Computed values

rhombohedral Hf15N28Y12 [R-3, rhombohedral] | DFT-r2SCAN | total magnetic moment per formula unit 0.00 μB
trigonal Ge2O6Zr [P-31m, trigonal] | DFT-r2SCAN | total magnetic moment per formula unit 0.00 μB
Dy2Ni2Cd3 [Cmmm] | DFT-r2SCAN (remark: 4f moments left out) | total magnetic moment per formula unit 0.00 μB
orthorhombic Co2Fe2MnSc [Imm2, orthorhombic] | DFT-PBEsol (remark: another spin order may be lower) | total magnetic moment per formula unit 9.95 μB
orthorhombic CoMgO2 [Pna2_1, orthorhombic] | r²SCAN+U | total magnetic moment per formula unit 0.00 μB
Mn6C2O [P42/mnm] | DFT-HSE06 (remark: doubtful: the cell isn't fully relaxed; another spin order may be lower) | total magnetic moment per formula unit 24.72 μB
hexagonal Ca3Cd3Pt2Rh [P-62m, hexagonal] | DFT-r2SCAN | total magnetic moment per formula unit 0.00 μB
LaNi2Sb2 [P4/nmm] | r²SCAN+rVV10 | total magnetic moment per formula unit 0.00 μB
tetragonal CdLa2O2Se2 [P4_2/nmc, tetragonal] | r²SCAN+rVV10 | total magnetic moment per formula unit 0.00 μB
Mg2Hg2In [I4mm] | DFT-r2SCAN | total magnetic moment per formula unit 0.00 μB
monoclinic K3O4U [P2/c, monoclinic] | r²SCAN+U | total magnetic moment per formula unit 0.00 μB
RhAs4 [Ia-3d] | r²SCAN+rVV10 | total magnetic moment per formula unit 0.00 μB
GdLa2O3 [P-3m1] | HSEsol (remark: other calculations of this phase find no net moment) | total magnetic moment per formula unit 7.05 μB
rhombohedral Ge3SiTe4 [R3m, rhombohedral] | r²SCAN+rVV10 | total magnetic moment per formula unit 0.00 μB
orthorhombic FeP3Ru [Pnma, orthorhombic] | r²SCAN+rVV10 | total magnetic moment per formula unit 0.00 μB
hexagonal CsN4NbW [P6_3, hexagonal] | DFT-r2SCAN | total magnetic moment per formula unit 0.00 μB
Hf6Zr2Fe [P-62m] | DFT-r2SCAN | total magnetic moment per formula unit 0.00 μB
rhombohedral NpRh3 [R-3m, rhombohedral] | SOGGA (remark: doubtful: the cell isn't fully relaxed) | total magnetic moment per formula unit 0.00 μB
trigonal NbReSe2Te2 [P3m1, trigonal] | vdW-DF-cx | total magnetic moment per formula unit 0.00 μB
rhombohedral Ba6Cr5O15 [R32, rhombohedral] | DFT-r2SCAN (remark: another spin order may be lower) | total magnetic moment per formula unit 11.99 μB
monoclinic F7LaZr [P2_1, monoclinic] | DFT-r2SCAN | total magnetic moment per formula unit 0.00 μB
Mn2Co3Si [P-3m1] | rMS-RPBEl | total magnetic moment per formula unit 9.0 μB
tetragonal Co2Fe2Ga2NiPt [P-4m2, tetragonal] | DFT-PBEsol (remark: another spin order may be lower) | total magnetic moment per formula unit 7.99 μB
Y4Ni2GaGe4 [C2/m] | DFT-r2SCAN | total magnetic moment per formula unit 0.00 μB